Formula  Space group  System  Method  Remark  Result
CaAu$_{2}$SnS$_{4}$  I222  -  r2SCAN+rVV10  -  band centre from the valence band top (filled shells, S 3p) -3.12 eV
CaZrPt$_{2}$As$_{2}$  P6$_{3}$/mmc  -  DFT (r2SCAN)  -  shear modulus 35.3 GPa; Young's modulus 95.4 GPa; Poisson ratio 0.35; density 9.40 g/cm³; hydrostatic bulk modulus 98.0 GPa; universal anisotropy index 1.2
Cd$_{2}$HgIn$_{3}$Sb$_{3}$S$_{3}$  Cm  -  PET-OMAD-S+D3(BJ) (machine-learned potential)  -  bulk modulus 49 GPa
CdZnTe$_{2}$  I$\bar{4}$2d  conduction electrons  HSE06 + spin-orbit coupling  -  Seebeck coefficient at 900 K (doping 1e+18 per cm³) -360 μV/K; Seebeck coefficient at 900 K (doping 1e+19 per cm³) -178 μV/K; Seebeck coefficient at 900 K (doping 1e+20 per cm³) -73 μV/K
CoBe$_{3}$  I4/mmm  -  DFT (r2SCAN)  -  reflectance (450 nm) 46 %; reflectance (550 nm) 51 %; reflectance (633 nm) 53 %; reflectance (650 nm) 53 %
CaMgGe  P-62m  -  r2SCAN + spin-orbit coupling  The undoped crystal's own electrons and holes change the coefficient by 10 μV/K or more up to 10¹⁸ per cm³ at 300 K, up to 10¹⁹ at 600 K and up to 10²⁰ at 900 K, and the second set's often at heavier doping and lower temperature too. Those values, of which some even have their sign reversed, hang on the gap, and on giving electrons and holes the same relaxation time. r2SCAN usually makes a gap too narrow. HSE06 gives these bands a gap of 0.24 eV  undoped Seebeck coefficient (a, 300 K) -111 μV/K; undoped Seebeck coefficient (a, 600 K) -48 μV/K; undoped Seebeck coefficient (a, 900 K) -58 μV/K; undoped Seebeck coefficient (c, 300 K) -8 μV/K; undoped Seebeck coefficient (c, 600 K) -59 μV/K; undoped Seebeck coefficient (c, 900 K) -86 μV/K
Rh$_{2}$O$_{3}$(II)  -  Rh$_\text{i}$, defect formation energy minimized over growth conditions  r2SCAN with HSE06 band edges  -  formation energy with Fermi level at valence band top (charge +1) 4.79 eV; formation energy with Fermi level at valence band top (charge 0) 6.60 eV; formation energy with Fermi level at valence band top (charge -1) 9.20 eV
Sn$_{3}$Si$_{5}$GeC$_{3}$  Cm  (001) plane strained biaxially by +3%  DFT-PBEsol  -  energy relative to the unstrained cell 22.75 meV/atom; mean in-plane stress, positive in tension 6.348 GPa
NiAs-type AlAs  P63/mmc  +2% uniaxial strain along [0001], other dimensions held  DFT-PBEsol  -  density of states within about 0.2 eV of the Fermi level 0.237 states/eV per atom; mean Fermi velocity 6.068 10⁵ m/s; energy relative to the unstrained cell 3.017 meV/atom; uniaxial stress, positive in tension 2.936 GPa
CsK$_{3}$Cu$_{2}$As$_{2}$  Pm  -  r2SCAN+rVV10  -  mean Bader charge (Cs) 0.65 e; mean Bader charge (K) 0.74 e; mean Bader charge (Cu) -0.13 e; mean Bader charge (As) -1.31 e
Cs$_{2}$CaHg$_{2}$Se$_{4}$  C2/m  -  r2SCAN+rVV10  -  energy above hull 16 meV/atom; cohesive energy 2.96 eV/atom; density 5.98 g/cm³; formation energy with spin-orbit coupling -1.177 eV/atom
Rb$_{2}$PmDySe$_{4}$  P2/m  -  r2SCAN+rVV10 shifted to the HSE06 gap  4f levels left out  calculated onset above band gap 0.63 eV; onset of direct absorption at 10 per μm 3.42 eV; direct absorption at 589 nm 0.00 per μm; efficiency of an ideal solar cell 0.5 μm thick by direct absorption 2.4 %
Mg$_{2}$HfTiO$_{6}$  R3  -  DFT (r2SCAN)  -  volume 10.8 Å³ per atom
AgCuBi  I4mm  -  PET-OMAD-S (machine-learned potential)  without LO-TO splitting  highest zone-center phonon frequency 145 cm⁻¹
Fe$_{2}$Pd$_{8}$Sn  C2/m  -  DFT (r2SCAN)  -  plasma frequency 4.05 eV; rms Fermi velocity 4.33 ×10⁵ m/s; resistivity times mean free path 15.9 ×10⁻¹⁶ Ω m²; lowest plasma frequency 3.85 eV; highest plasma frequency 4.42 eV; resistivity times mean free path along best axis 15.2 ×10⁻¹⁶ Ω m²
VWFe$_{4}$  F$\bar{4}$3m  -  DFT (r2SCAN)  -  net magnetic moment 1.62 μB per atom
Nd$_{2}$OsO$_{5}$  I4/m  -  hybrid DFT (HSE06)  4f levels left out  calculated least direct gap 1.99 eV
ZrAgGe  I4/mmm  -  DFT-PBEsol  -  volume 17.9 Å³ per atom
HfRh$_{0.233}$Co$_{0.767}$  Pm$\bar{3}$m  randomly substituted solid solution  DFT (r2SCAN)  -  mixing energy -1.6 meV/atom; interaction parameter -0.018 eV per shared site; net spin moment 0.47 μB/atom; density 12.63 g/cm³; volume above Vegard's law 0.4 %
amorphous Ge23Se39Te38  -  -  r2SCAN+rVV10  a learned potential made the glass  density 4.79 g/cm³
K$_{2}$LiVO$_{4}$  C2/m  -  DFT (r2SCAN)  -  rms displacement along one axis at 0 K (K) 0.063 Å; rms displacement along one axis at 0 K (Li) 0.082 Å; rms displacement along one axis at 0 K (V) 0.041 Å; rms displacement along one axis at 0 K (O) 0.069 Å
TaRh2  P-1  -  hybrid DFT (HSE06)  -  density of states within about 0.4 eV of the Fermi level 0.418 states/eV per atom
Sr$_{3}$LaRhO$_{6}$  R$\bar{3}$c  T/K = 300  DFT (r2SCAN)  -  frequency below which heat is carried (50%) 61 cm-1; frequency below which heat is carried (90%) 186 cm-1
HfTaGe  Pnma  -  DFT (r2SCAN)  -  volume 18.1 Å³ per atom
HgBe$_{4}$SSe$_{4}$  R3m  -  HSE12s  -  lowest optical phonon at the zone centre (negative if imaginary) 30.28 cm⁻¹
SrV2O6  Pnma  electrons  r2SCAN + spin-orbit coupling  The electrons are so heavy that they may hop rather than move in bands, which the calculation assumes  Seebeck coefficient at 600 K (doping 1e+18 per cm³) -875 μV/K; Seebeck coefficient at 600 K (doping 1e+19 per cm³) -677 μV/K; Seebeck coefficient at 600 K (doping 1e+20 per cm³) -478 μV/K; Seebeck coefficient at 600 K (doping 1e+21 per cm³) -279 μV/K
K2OsO2Cl4  I4/mmm  Te substituting for Cl, 1 in 16  hybrid DFT (HSE06)  -  substitution energy 2.30 eV
RbZnUTe$_{3}$  P2$_{1}$/m  -  r2SCAN+rVV10  -  volume 36.5 Å³ per atom
LaBi (100) grown on NiSi (001)  -  -  r2SCAN+rVV10  -  work of separation 1.52 J/m²; shortest distance across 2.63 Å; contact potential -0.775 eV
Pb$_{3}$CrO$_{6}$  Cmc2$_{1}$  -  r2SCAN+rVV10 shifted to the HSE06 gap  -  refractive index at 589 nm (along a) 2.56; refractive index at 589 nm (along b) 2.61; refractive index at 589 nm (along c) 2.84
Ga$_{3}$AlO$_{6}$  P$\bar{1}$  T/K = 300  DFT (r2SCAN)  -  cubic forces at classical thermal displacements percent of harmonic 14; four phonon percent of heat carrying phonons scattering 3; tunnelling percent of conductivity 3
C$_{6}$H$_{4}$KN$_{3}$O$_{3}$S  P2$_{1}$2$_{1}$2$_{1}$  -  r2SCAN+rVV10  -  bulk over shear modulus 1.94; longitudinal sound speed 4.27 km/s; transverse sound speed 2.36 km/s; mean sound speed 2.63 km/s; Debye temperature 350 K; minimum lattice thermal conductivity 1.0 W/(m K)